Simulation summary

At the r²SCAN+rVV10, Reuss's bound at 300 K level, LiBiSe2 [R-3m] shows a r2SCAN-calculated K_Reuss at 300 K of 37.9 GPa. At the r²SCAN, Reuss's bound at 300 K level, MoPt2-type WPt2 shows a r2SCAN-calculated K_Reuss at 300 K of 303.5 GPa.